Calculations on CoGa3 [P42/mnm] with optB86b-vdW yield a unit cell volume (Z = 4) of 249.1 Å³.

With r2SCAN, we obtain for cubic CuAl₅O₈ [F4̄3m, #216] a unit cell volume of 515.8 Å³, a number of atoms in the cell of 56 and a volume per atom of 9.210 Å³.

With r2SCAN, we obtain for trigonal Mg₂HgZnS₄ [P3m1, #156] a cell volume of 181.3 Å³ and a number of atoms in the cell of 8.

With MACE-MPA-0 (machine-learned potential), we obtain for IrZr [Pm-3m] a cell volume of 36.61 Å³ and a number of atoms in the cell of 2.

With PBEsol, we obtain for trigonal Co₂Ta₃Nb₃S₁₂ [P321, #150] a unit-cell volume of 319.6 Å³, a number of formula units Z of 1 and a volume per atom of 15.98 Å³.

With PBEsol, we obtain for RbIrPbH6 [F-43m] a volume of the conventional unit cell of 473.4 Å³ and a number of formula units Z of 4.

Calculations on Al2Ge2TeO10 [P42/mnm] with r2SCAN+rVV10 yield a unit-cell volume (30 atoms) of 282.6 Å³ and a volume per atom of 9.420 Å³.

Calculations on orthorhombic Nb₂AlSn₃ [Fdd2, #43] with PET-MAD-S 1.6 (machine-learned potential) yield a unit-cell volume of 1045 Å³ and a number of atoms in the cell of 48.

Calculations on orthorhombic Ta₅Pt [Cmmm, #65] with WC yield a cell volume V (12 atoms) of 205.9 Å³.

With r2SCAN, we obtain for monoclinic RbCuHfTe₃ [P2₁/m, #11] a unit-cell volume (Z = 2) of 385.1 Å³.

With HSEsol, we obtain for tetragonal CuZnMnGaO₄ [I4̄, #82] a conventional cell volume of 189.8 Å³ and a number of atoms in the cell of 16.

Calculations on orthorhombic Fe₂PdNi₅ [Pbam, #55] with MACE-MPA-0 (machine-learned potential) yield a cell volume (16 atoms) of 189.1 Å³ and a volume per atom of 11.82 Å³.

With PET-OMat-S (machine-learned potential), we obtain for alpha-Sn a volume of the conventional unit cell (8 atoms) of 294.6 Å³ and a volume per atom of 36.83 Å³.

With PBEsol, we obtain for CoNiCuSn2 [P3m1] a unit-cell volume of 76.77 Å³, a number of formula units Z of 1 and a volume per atom of 15.35 Å³.

Calculations on Co2InSb [P21] with r2SCAN yield a cell volume of 123.0 Å³ and a number of atoms in the cell of 8.

Calculations on merenskyite (PdTe₂) with AM05 yield a volume of the unit cell of 72.95 Å³ and a number of formula units Z of 1.